First-principles data

Zn3Be2Mg2S7 [Cm, monoclinic] was studied in PBEsol, where its computed lowest direct band-gap energy E_dir equals 2.902 eV.